1. tetragonal Ni4SeTe3 (P4mm, tetragonal): LDA unit cell volume 148.9 Å³, number of formula units Z 1, volume per atom 18.61 Å³
2. monoclinic HfNb5 (C2/m, monoclinic): r²SCAN unit cell volume 223.6 Å³, number of formula units Z 2
3. AlTiSe3 (Pnma): r2SCAN+rVV10 unit cell volume (20 atoms) 482.0 Å³
4. LiCuIn4As2S4 (Pmn21): PBEsol unit cell volume (Z = 2) 567.0 Å³, volume per atom 23.63 Å³
5. rhombohedral Al5N2As3 (R3m, rhombohedral): r2SCAN+SOC unit cell volume (hexagonal axes) 521.7 Å³, number of atoms in the cell 30, volume per atom 17.39 Å³
6. monoclinic AgCoHf2F11 (C2/m, monoclinic): PBE+U unit cell volume 452.1 Å³, number of formula units Z 2
7. Ca4La3YZn4 (Cm): r2SCAN+SOC unit cell volume (Z = 2) 721.0 Å³
8. nichromite (nickel(II) chromite): PBE unit cell volume (Z = 8) 580.0 Å³
9. monoclinic Nd2Tb4O8(O2) (C2/m, monoclinic): r²SCAN unit cell volume (32 atoms) 448.3 Å³, volume per atom 14.01 Å³
10. monoclinic HfZr3Si3Ge (Pm, monoclinic): PBE unit cell volume 143.3 Å³, number of formula units Z 1, volume per atom 17.91 Å³
11. Cs3Sb2I7Br2 (C2): r²SCAN unit cell volume (28 atoms) 1303 Å³
12. ZnTlAsSe (R3m): PET-OMat-S (machine-learned potential) unit cell volume (hexagonal axes, Z = 3) 337.1 Å³
13. monoclinic CrReS4 (P2/m, monoclinic): PBEsol unit cell volume (6 atoms) 87.55 Å³, volume per atom 14.59 Å³
14. cubic Sc4Ir7Ge6 (Im-3m, cubic): r²SCAN unit cell volume 540.6 Å³, number of formula units Z 2
15. InAl3AsSb3 (Pm): PBEsol unit cell volume 231.2 Å³, number of formula units Z 1
16. InPuO4(OH)2 (P-1): r2SCAN+U unit cell volume (10 atoms) 115.5 Å³